Q: What does r²SCAN give for Cu6 In1 Y12 in Im-3, #204?
A: The imaginary dielectric function ε_2 (interband only) at 0.5 eV is 65, the imaginary dielectric function ε_2 (interband only) at 0.75 eV is 49, the imaginary dielectric function ε_2 (interband only) at 1 eV is 40, the imaginary dielectric function ε_2 (interband only) at 1.25 eV is 35, the imaginary dielectric function ε_2 (interband only) at 1.5 eV is 22 and the imaginary dielectric function ε_2 (interband only) at 2 eV is 16.

Q: What does r²SCAN give for Ag1 Al1 S4 Sb1 in Imma, #74?
A: The imaginary dielectric function ε_2 (interband only) at 3 eV is 5.3 and the imaginary dielectric function ε_2 (interband only) at 5 eV is 9.7.

Q: What does r²SCAN give for Ni3Co3S8 in R-3m?
A: The imaginary dielectric function ε_2 (interband only) at 3 eV is 12 and the imaginary dielectric function ε_2 (interband only) at 5 eV is 4.4.

Task: estimate the r²SCAN result for Ga1 Mg1 in C2/m, #12.
Answer: imaginary dielectric function ε_2 (interband only) at 0.5 eV 134, imaginary dielectric function ε_2 (interband only) at 0.75 eV 81, imaginary dielectric function ε_2 (interband only) at 1 eV 56, imaginary dielectric function ε_2 (interband only) at 1.25 eV 48, imaginary dielectric function ε_2 (interband only) at 1.5 eV 37 and imaginary dielectric function ε_2 (interband only) at 2 eV 21

Q: What does r²SCAN give for La2Zn15In2 in R-3m?
A: The imaginary dielectric function ε_2 (interband only) at 3 eV is 16 and the imaginary dielectric function ε_2 (interband only) at 5 eV is 5.1.

Task: estimate the r²SCAN result for Ca4Ni4Si3 in Cmcm.
Answer: imaginary dielectric function ε_2 (interband only) at 0.5 eV 25, imaginary dielectric function ε_2 (interband only) at 0.75 eV 23, imaginary dielectric function ε_2 (interband only) at 1 eV 20, imaginary dielectric function ε_2 (interband only) at 1.25 eV 18, imaginary dielectric function ε_2 (interband only) at 1.5 eV 16 and imaginary dielectric function ε_2 (interband only) at 2 eV 12

Task: estimate the r²SCAN result for Zr6C3O2N in C2/m.
Answer: imaginary dielectric function ε_2 (interband only) at 3 eV 3.5 and imaginary dielectric function ε_2 (interband only) at 5 eV 6.4

Task: estimate the r²SCAN result for LaCu in Pm-3m.
Answer: imaginary dielectric function ε_2 (interband only) at 0.5 eV 25, imaginary dielectric function ε_2 (interband only) at 0.75 eV 23, imaginary dielectric function ε_2 (interband only) at 1 eV 19, imaginary dielectric function ε_2 (interband only) at 1.25 eV 15, imaginary dielectric function ε_2 (interband only) at 1.5 eV 15 and imaginary dielectric function ε_2 (interband only) at 2 eV 14

Q: What does r²SCAN give for Ba1 Ga1 In4 in Cmcm, #63?
A: The imaginary dielectric function ε_2 (interband only) at 3 eV is 12 and the imaginary dielectric function ε_2 (interband only) at 5 eV is 3.0.

Q: What does r²SCAN+rVV10 give for GaHf4Se8 in R-3m?
A: The imaginary dielectric function ε_2 (interband only) at 0.5 eV is 3.3, the imaginary dielectric function ε_2 (interband only) at 0.75 eV is 1.2, the imaginary dielectric function ε_2 (interband only) at 1 eV is 1.0, the imaginary dielectric function ε_2 (interband only) at 1.25 eV is 1.1, the imaginary dielectric function ε_2 (interband only) at 1.5 eV is 1.5 and the imaginary dielectric function ε_2 (interband only) at 2 eV is 4.2.

Task: estimate the r²SCAN result for YZrRu2 in Fm-3m.
Answer: imaginary dielectric function ε_2 (interband only) at 0.5 eV 15, imaginary dielectric function ε_2 (interband only) at 0.75 eV 14, imaginary dielectric function ε_2 (interband only) at 1 eV 7.7, imaginary dielectric function ε_2 (interband only) at 1.25 eV 20, imaginary dielectric function ε_2 (interband only) at 1.5 eV 26 and imaginary dielectric function ε_2 (interband only) at 2 eV 16

Q: What does r²SCAN give for Cu9 Dy1 Mg2 in P63/mmc, #194?
A: The imaginary dielectric function ε_2 (interband only) at 3 eV is 8.1 and the imaginary dielectric function ε_2 (interband only) at 5 eV is 5.8.

Task: estimate the r²SCAN+rVV10 result for Ag1 In1 Sb1 Se4 in Imma, #74.
Answer: imaginary dielectric function ε_2 (interband only) at 3 eV 11 and imaginary dielectric function ε_2 (interband only) at 5 eV 8.5

Q: What does r²SCAN give for Fe1 Pd1 V2 in P4/mmm, #123?
A: The imaginary dielectric function ε_2 (interband only) at 0.5 eV is 70, the imaginary dielectric function ε_2 (interband only) at 0.75 eV is 74, the imaginary dielectric function ε_2 (interband only) at 1 eV is 58, the imaginary dielectric function ε_2 (interband only) at 1.25 eV is 52, the imaginary dielectric function ε_2 (interband only) at 1.5 eV is 46 and the imaginary dielectric function ε_2 (interband only) at 2 eV is 28.

Q: What does r²SCAN+rVV10 give for Mg1 Sb5 Sc4 in Immm, #71?
A: The imaginary dielectric function ε_2 (interband only) at 3 eV is 13 and the imaginary dielectric function ε_2 (interband only) at 5 eV is 8.1.

Task: estimate the r²SCAN+rVV10 result for Au1 Ba1 F1 in Cmcm, #63.
Answer: imaginary dielectric function ε_2 (interband only) at 3 eV 8.9 and imaginary dielectric function ε_2 (interband only) at 5 eV 4.2

Task: estimate the r²SCAN result for Ta1 W3 in Immm, #71.
Answer: imaginary dielectric function ε_2 (interband only) at 0.5 eV 42, imaginary dielectric function ε_2 (interband only) at 0.75 eV 33, imaginary dielectric function ε_2 (interband only) at 1 eV 33, imaginary dielectric function ε_2 (interband only) at 1.25 eV 33, imaginary dielectric function ε_2 (interband only) at 1.5 eV 30 and imaginary dielectric function ε_2 (interband only) at 2 eV 23

Q: What does r²SCAN give for Ag2 Cu1 Pt3 in P-3m1, #164?
A: The imaginary dielectric function ε_2 (interband only) at 0.5 eV is 40, the imaginary dielectric function ε_2 (interband only) at 0.75 eV is 38, the imaginary dielectric function ε_2 (interband only) at 1 eV is 34, the imaginary dielectric function ε_2 (interband only) at 1.25 eV is 24, the imaginary dielectric function ε_2 (interband only) at 1.5 eV is 19 and the imaginary dielectric function ε_2 (interband only) at 2 eV is 15.

Task: estimate the r²SCAN result for LaScRh2Ga2 in P-3m1.
Answer: imaginary dielectric function ε_2 (interband only) at 3 eV 12 and imaginary dielectric function ε_2 (interband only) at 5 eV 7.5

Q: What does r²SCAN give for Mg6 Ni2 Sn1 in Immm, #71?
A: The imaginary dielectric function ε_2 (interband only) at 0.5 eV is 96, the imaginary dielectric function ε_2 (interband only) at 0.75 eV is 61, the imaginary dielectric function ε_2 (interband only) at 1 eV is 37, the imaginary dielectric function ε_2 (interband only) at 1.25 eV is 30, the imaginary dielectric function ε_2 (interband only) at 1.5 eV is 28 and the imaginary dielectric function ε_2 (interband only) at 2 eV is 22.

Q: What does r²SCAN give for YMgIr in P-62m?
A: The imaginary dielectric function ε_2 (interband only) at 3 eV is 14 and the imaginary dielectric function ε_2 (interband only) at 5 eV is 6.6.

Q: What does r²SCAN give for As1 Cu1 Pd1 in I4mm, #107?
A: The imaginary dielectric function ε_2 (interband only) at 3 eV is 12 and the imaginary dielectric function ε_2 (interband only) at 5 eV is 10.

Task: estimate the r²SCAN result for Ga1 Ni2 Rh1 Sc4 in R-3m, #166.
Answer: imaginary dielectric function ε_2 (interband only) at 0.5 eV 153, imaginary dielectric function ε_2 (interband only) at 0.75 eV 46, imaginary dielectric function ε_2 (interband only) at 1 eV 25, imaginary dielectric function ε_2 (interband only) at 1.25 eV 14, imaginary dielectric function ε_2 (interband only) at 1.5 eV 9.5 and imaginary dielectric function ε_2 (interband only) at 2 eV 10

Q: What does r²SCAN+rVV10 give for Ca4AuBi2 in R-3m?
A: The imaginary dielectric function ε_2 (interband only) at 0.5 eV is 16, the imaginary dielectric function ε_2 (interband only) at 0.75 eV is 16, the imaginary dielectric function ε_2 (interband only) at 1 eV is 11, the imaginary dielectric function ε_2 (interband only) at 1.25 eV is 4.2, the imaginary dielectric function ε_2 (interband only) at 1.5 eV is 6.1 and the imaginary dielectric function ε_2 (interband only) at 2 eV is 7.5.

Task: estimate the r²SCAN result for Mg3Ag7In2 in I4/mmm.
Answer: imaginary dielectric function ε_2 (interband only) at 0.5 eV 62, imaginary dielectric function ε_2 (interband only) at 0.75 eV 22, imaginary dielectric function ε_2 (interband only) at 1 eV 13, imaginary dielectric function ε_2 (interband only) at 1.25 eV 6.0, imaginary dielectric function ε_2 (interband only) at 1.5 eV 4.6 and imaginary dielectric function ε_2 (interband only) at 2 eV 17

Q: What does r²SCAN+rVV10 give for Br1 Ir2 La4 in R-3m, #166?
A: The imaginary dielectric function ε_2 (interband only) at 0.5 eV is 35, the imaginary dielectric function ε_2 (interband only) at 0.75 eV is 23, the imaginary dielectric function ε_2 (interband only) at 1 eV is 30, the imaginary dielectric function ε_2 (interband only) at 1.25 eV is 25, the imaginary dielectric function ε_2 (interband only) at 1.5 eV is 17 and the imaginary dielectric function ε_2 (interband only) at 2 eV is 6.3.

Task: estimate the r²SCAN result for YPd4In8 in I4/mmm.
Answer: imaginary dielectric function ε_2 (interband only) at 0.5 eV 62, imaginary dielectric function ε_2 (interband only) at 0.75 eV 38, imaginary dielectric function ε_2 (interband only) at 1 eV 37, imaginary dielectric function ε_2 (interband only) at 1.25 eV 32, imaginary dielectric function ε_2 (interband only) at 1.5 eV 32 and imaginary dielectric function ε_2 (interband only) at 2 eV 22

Q: What does r²SCAN+rVV10 give for Au2 Ba1 Bi1 Sn1 in P21/m, #11?
A: The imaginary dielectric function ε_2 (interband only) at 0.5 eV is 92, the imaginary dielectric function ε_2 (interband only) at 0.75 eV is 43, the imaginary dielectric function ε_2 (interband only) at 1 eV is 31, the imaginary dielectric function ε_2 (interband only) at 1.25 eV is 19, the imaginary dielectric function ε_2 (interband only) at 1.5 eV is 15 and the imaginary dielectric function ε_2 (interband only) at 2 eV is 14.

Task: estimate the r²SCAN result for Al1 Au1 Cu1 Zn1 in F-43m, #216.
Answer: imaginary dielectric function ε_2 (interband only) at 0.5 eV 23, imaginary dielectric function ε_2 (interband only) at 0.75 eV 12, imaginary dielectric function ε_2 (interband only) at 1 eV 4.6, imaginary dielectric function ε_2 (interband only) at 1.25 eV 2.2, imaginary dielectric function ε_2 (interband only) at 1.5 eV 13 and imaginary dielectric function ε_2 (interband only) at 2 eV 26

Task: estimate the r²SCAN result for La3 Pt2 Si3 in Cmcm, #63.
Answer: imaginary dielectric function ε_2 (interband only) at 0.5 eV 44, imaginary dielectric function ε_2 (interband only) at 0.75 eV 37, imaginary dielectric function ε_2 (interband only) at 1 eV 28, imaginary dielectric function ε_2 (interband only) at 1.25 eV 22, imaginary dielectric function ε_2 (interband only) at 1.5 eV 18 and imaginary dielectric function ε_2 (interband only) at 2 eV 14

Q: What does r²SCAN give for SrPtSn2 in Immm?
A: The imaginary dielectric function ε_2 (interband only) at 3 eV is 12 and the imaginary dielectric function ε_2 (interband only) at 5 eV is 6.7.

Task: estimate the r²SCAN result for B2 Hf1 Ni5 in Immm, #71.
Answer: imaginary dielectric function ε_2 (interband only) at 3 eV 12 and imaginary dielectric function ε_2 (interband only) at 5 eV 7.2